Calculated properties

LuScN$_2$ (R$\bar{3}$m, rhombohedral) | r2SCAN | electron density of states mass 0.61 m_e | effective density of conduction states at 300 K 1.2e+19 per cm³ | distance to the next conduction band 4.57 eV | hole mass 0.47 m_e | hole density of states mass 0.70 m_e | effective density of valence states at 300 K 1.5e+19 per cm³
Cu$_2$HgSnSe$_3$S (Cm, monoclinic), Er on the Hg site | HSE06 (remark: 4f levels left out) | transition level above valence band (+1/0) 0.41 eV | transition level below conduction band (+1/0) 0.00 eV
CoPt$_8$ (I4/mmm, tetragonal), at 15 GPa | HSE06 | net magnetic moment 0.5 μB per atom
ordered Sr$_{0.75}$Ca$_{0.25}$Pd$_2$ (R3m, rhombohedral) | r2SCAN | unscreened plasma energy of free electrons 2.94 eV | lowest plasmon 8.16 eV | plasmonic quality −ε1/ε2 at 633 nm 0.16 | sunlight absorbed by an opaque piece 44 % | daylight through a 10 nm film 27 % | width of hyperbolic range 0.00 eV
Na$_3$SiO$_3$(OH)·H$_2$O (P2$_1$/c, monoclinic) | r2SCAN | bulk over shear modulus 1.98 | longitudinal sound speed 6.09 km/s | transverse sound speed 3.35 km/s | mean sound speed 3.73 km/s | Debye temperature 509 K | minimum lattice thermal conductivity 1.5 W/(m K)
Na$_3$Mg$_2$IrO$_6$ (C2/m, monoclinic) | r2SCAN | mean electron effective mass 2.80 electron masses
Sr$_3$CoC$_3$N$_3$ (P6$_3$/m, hexagonal), (0001) surface plane, 8.0 Å film | r2SCAN | surface electron affinity 1.7 eV
Zr3Ti2S10 (P-1), N substituting for S (site 3 of 5), 1 in 20 | HSE06+D3(BJ) | calculated widest gap near the Fermi level 1.100 eV | calculated gap between filled and empty levels 0.000 eV
nickeline (NiAs) (P63/mmc) | r2SCAN | density 7.88 g/cm³ | energy above competing phases 7 meV/atom | cohesive energy 4.04 eV/atom | states at Fermi level 0.46 per eV per atom [measured: density 7.78 g/cm³]
Ba$_3$Pt$_3$Zn$_8$ (Immm, orthorhombic) | r2SCAN | colour CIELAB (L*) 78 | colour CIELAB (a*) 2 | colour CIELAB (b*) 10 | colour CIELAB (C*) 10
BaGeTeO$_6$ (P$\bar{6}$c2, hexagonal), Ni on the Te site | r2SCAN with HSE06 band edges (remark: further charges may be stable) | zero phonon line (hole capture at charge -2) 2.65 eV | relaxation energy (hole capture at charge -2) 0.71 eV | mean phonon energy (hole capture at charge -2) 50 meV | lower bound on the Huang Rhys factor (hole capture at charge -2) 14.2 | classical barrier to nonradiative capture (hole capture at charge -2) 1.32 eV | emission peak if radiative (hole capture at charge -2) 1.94 eV
Y$_3$ScS$_6$ (P2$_1$/m, monoclinic), hole transport | HSE06 + SOC | Seebeck coefficient at 300 K (doping 1e+18 per cm³) 492 μV/K | Seebeck coefficient at 300 K (doping 1e+19 per cm³) 296 μV/K | Seebeck coefficient at 300 K (doping 1e+20 per cm³) 118 μV/K
Zn$_3$Al$_9$S$_{16}$ (R3m, rhombohedral) | r2SCAN | absorption of a small sphere in water (400 to 700 nm) 0.74 μm²/μm³ | absorption of a small sphere in water (700 to 1350 nm) 3.7 μm²/μm³
EuHgSn (P6$_3$mc, hexagonal) | r2SCAN | calculated band gap with spin-orbit coupling 0.00 eV
Mg3MnNi2 (Fd-3m), (110) surface, ending in half a plane of Ni over 2 Mg | r2SCAN | work function 3.8 eV
Zr$_5$Ir (Cmmm, orthorhombic), on the lattice of Nb5Ir | PET-OMat-S (machine-learned potential) | lowest optical phonon at the zone centre (negative if imaginary) 121.0 cm⁻¹
CmSbBr6 (C2) | r2SCAN+rVV10 | nearest neighbours (Sb–Br) 2.81 Å | nearest neighbours (Cm–Br) 2.86 Å
Co$_7$In (Fm$\bar{3}$m, cubic), on the lattice of Rh7In | HSE06 | lowest optical phonon at the zone centre (negative if imaginary) 83.86 cm⁻¹
LaNi$_2$Ga$_2$ (I4/mmm, tetragonal) | HSE06 | lowest optical phonon at the zone centre (negative if imaginary) 46.13 cm⁻¹
BaMg$_2$AuGe (I4mm, tetragonal) | r2SCAN | bulk modulus 52 GPa
Tl4Pu3ZrS8 (R-3m) | r2SCAN+rVV10 | formation energy -1.5 eV per atom
LiGaW$_2$O$_8$ (P2/c, monoclinic) | r2SCAN (remark: without LO-TO splitting) | highest zone-center phonon frequency 997 cm⁻¹
Sr2Rh2Si (C2/c) | r2SCAN | electrons per atom (filled shells, Rh 4d) 8.7 | band centre from the Fermi level (filled shells, Rh 4d) -2.20 eV | electrons per atom (filled shells, Si 3p) 2.9 | band centre from the Fermi level (filled shells, Si 3p) -3.35 eV
amorphous indium-germanium-arsenic-selenium (16 at.% In, 19 at.% Ge, 5 at.% As and 60 at.% Se) | r2SCAN+rVV10 (remark: a learned potential made the glass) | mean Born charge (As) 1.52 e | mean Born charge (Ge) 2.36 e | mean Born charge (In) 3.09 e | mean Born charge (Se) -1.69 e